Simulation summary

According to DFT (r2SCAN), monoclinic La-Ru-Zn compound La2RuZn2 (#12) has an electron occupation of the 5d subshell per lanthanum atom of 2.4, an EF-referenced center of mass of the occupied La 5d partial DOS of -1.86 eV, an electron occupation of the 4f subshell per lanthanum atom of 0.2, an EF-referenced center of mass of the occupied La 4f partial DOS of -1.44 eV, an electron occupation of the 4d subshell per ruthenium atom of 7.6 and an EF-referenced center of mass of the occupied Ru 4d partial DOS of -1.82 eV.

According to r2SCAN+U, monoclinic iron orthotitanate (#15) has an avg. Bader vol. (Fe) of 10.5 Å³, an avg. Bader vol. (Ti) of 6.8 Å³ and an avg. Bader vol. (O) of 12.6 Å³.

At the r2SCAN+rVV10 level, Hf3TiTe8 (R-3m) shows a calculated band gap including spin-orbit coupling of 0.00 eV.

According to DFT (r2SCAN), monoclinic SrMo2O4(PO4)2 (#14) has an average electron effective mass of 12.00 m_e.

At the hybrid DFT (HSE06) level, trigonal Sn3HfS3Se5 (#156) (-1% biaxial strain in the (0001) plane) shows a calculated E_gap of 1.14 eV.

According to DFT (PBEsol), trigonal Pt-Ni compound Pt7Ni2 (#162) (spins alternating (11-20) planes) has a N(E) within ~0.4 eV of EF of 1.557 states/eV per atom, a largest local magnetic moment (spin contribution) of 0.674 μB and an energy with respect to the ferromagnetically initialized state of 23.68 meV per Ni atom.

At the hybrid DFT (HSE06) level, the (101) surface of BaCo(SeO3)2 (Pnma) (ending in Ba over 2 O, from the bulk band edges) shows a CBM depth below vacuum of 1.49 eV.

According to WC, Ga3Al3P4As2 (P3m1) has a ΔEf of -0.45 eV/atom.

At the DFT (r2SCAN) level, triclinic CuNbO3F (010) (#2) (top layer O, then Cu, from the bulk band edges) shows a surface ionization energy of 7.35 eV.

According to r2SCAN+U, orthorhombic K2CrOF5 (#63) has an antiferromagnetic ordering temperature of 0.64 K, a T_MFA of 0.84 K, a Curie-Weiss temperature θCW of -0.60 K, an energy width of the spin-wave spectrum of 0.50 meV, a maximum spin-wave velocity of 0.23 km/s and a lowest magnon propagation speed of 0.14 km/s.

According to r2SCAN+rVV10 shifted to the HSE06 gap, FeIn2Se4 (I-42m) has a calculated offset of the absorption onset above the band gap of 0.45 eV, a direct absorption edge (α = 10 μm⁻¹) of 2.76 eV, an α at 589 nm (direct transitions only) of 0.51 per μm and a photovoltaic efficiency limit of a 0.5 μm film from direct optical transitions of 15.9 %.

At the DFT (r2SCAN) level, trigonal Tm2O2(CN2) (#164) shows a ΔEf of -2.47 eV/atom.

According to HSE06 + SOC, holes in CaThBr6 (Pmma) has a thermoelectric power (TEP) at 300 K with doping of 1e+18 per cubic centimetre of 521 μV/K, a thermoelectric power (TEP) at 300 K with doping of 1e+19 per cubic centimetre of 325 μV/K, a thermoelectric power (TEP) at 300 K with doping of 1e+20 per cubic centimetre of 146 μV/K and a thermoelectric power (TEP) at 300 K with doping of 1e+21 per cubic centimetre of 33 μV/K.

At the DFT (r2SCAN) level, tetragonal Sc-Mg-In compound Sc4MgIn3 (#139) shows a K0 of 68 GPa.

At the DFT (r2SCAN) level, monoclinic zinc titanium oxide Zn2Ti3O8 (110) (#12) (top layer O, then O and Zn) shows a perpendicular relaxation of the outermost oxygen atoms away from the slab's central plane of 0.00 Å.

According to DFT (r2SCAN), monoclinic ZrPO4 (#8) (at 300 K) has a median group velocity of heat-carrying phonons along the direction of highest thermal conductivity of 2.9 km/s and a median relaxation time of heat-carrying phonons along the highest-κ direction of 6.6 ps.

According to DFT (r2SCAN), monoclinic rubidium zirconium oxide Rb2Zr6O13 (#12) has a V/N of 15.9 Å3/atom.

According to r2SCAN+rVV10, ScGaAl2N4 (P-42m) (+1.5% biaxial strain in the (001) plane) has a V/N of 11.7 Å3/atom.

At the DFT (r2SCAN) level, tetragonal Mo-Pt-In compound MoPt12In3 (#123) shows an electron occupation of the 4d subshell per molybdenum atom of 5.0, an EF-referenced center of mass of the occupied Mo 4d partial DOS of -3.60 eV, an electron occupation of the 5d subshell per platinum atom of 9.0, an EF-referenced center of mass of the occupied Pt 5d partial DOS of -3.40 eV, an electron occupation of the 5s subshell per indium atom of 1.2 and an EF-referenced center of mass of the occupied In 5s partial DOS of -6.48 eV.

According to r2SCAN+rVV10, trigonal mercury niobium fluoride Hg2NbF6 (#162) has a VLT (10 nm film) of 95 %, an energy width ΔE of the hyperbolic window of 1.38 eV and an average interband ε₂ between 800 and 2500 nm of 0.00.

At the hybrid DFT (HSE06) level, triclinic magnesium tantalum fluoride MgTaF6 (#2) shows a maximum magnitude of the atomic-sphere moment μ(Ta) of 0.41 μB.

At the r2SCAN shifted to the HSE06 gap level, monoclinic FrIn(SO4)2 (#12) shows a static index of refraction (electronic only) of 1.59, an ion-clamped dielectric constant of 2.53, a n(589 nm) of 1.60, a birefringence Δn at long wavelengths of 0.020, a 589 nm birefringence of 0.022 and an Abbe no. of 71.

According to r2SCAN+rVV10 with HSE06 band edges, an interstitial hydrogen atom (H_i) in cubic cesium hexachlorogermanate (#225) (in the growth that favours it most) has a defect formation enthalpy with the Fermi energy at midgap of 0.57 eV.

At the DFT (PBEsol) level, CsCl-type ErZn (on the lattice of YZn) shows a N(E) within ~0.2 eV of EF of 2.889 states/eV per atom, an average Fermi velocity of 1.024 10⁵ m/s, a spin polarization near EF of -78.12 % and a largest local magnetic moment (spin contribution) of 2.433 μB.